Computed values

ZnAlSbTe (R3m), -2% uniaxial strain along [1-100]; PBEsol; cell volume per atom 28.3 Å3/atom
C11H6N2O (P21/c); r2SCAN+rVV10; distance to the convex hull 441 meV/atom; cohesion energy 5.40 eV/atom; theoretical density 1.39 g/cc
Tb7RhI12 (R-3), I vacancy, site 18f at 0.02 0.59 0.16, in the growth that favours it most; r2SCAN+rVV10 with HSE06 band edges (remark: further charges may be stable); formation energy at the VBM for charge state +1 1.14 eV
C6H11BrN2O (P-1); r2SCAN+rVV10; distance to the convex hull 113 meV/atom; cohesion energy 4.40 eV/atom; theoretical density 1.73 g/cc
Ti2Ir3In2 (R-3m); r2SCAN (remark: metallic, and in good metals electrons carry most of the heat); Wiedemann–Franz estimate of κ_e at T = 300 K 38 W/mK; bulk/shear modulus ratio 2.41; longitudinal sound velocity 4.65 km/s; transverse sound velocity 2.41 km/s; Debye-averaged speed of sound 2.69 km/s; Θ_D 310 K; glass limit of κ_lat 0.79 W/mK
GaBN2 (R3m); PET-OMat-S (machine-learned potential); bulk modulus B 228 GPa
VMnSb (F-43m); r2SCAN; theoretical bandgap 0.00 eV
SrCuSn (P-6m2); r2SCAN; ε_2 at 3 eV excluding the intraband (Drude) term 6.4; ε_2 at 5 eV excluding the intraband (Drude) term 4.9
FeTi2O5 (C2/c); r2SCAN+U; distance to the convex hull 18 meV/atom; theoretical density 4.45 g/cc
4Hb-TaSe2 (P63/mmc); r2SCAN+rVV10; average net Bader charge per Ta atom 1.67 e; average net Bader charge per Se atom -0.84 e
P-43m Cu3TaS4(110) on R-3m NaScO2(0001); r2SCAN+rVV10; work of separation per unit area 1.24 J m⁻²; shortest nearest-neighbor distance across the interface 1.87 Å
Y2Rh3ZnSi4 (P-4m2); r2SCAN; real part ε_1 of the complex permittivity for 633 nm light -4.8; Im(ε) at 633 nm 11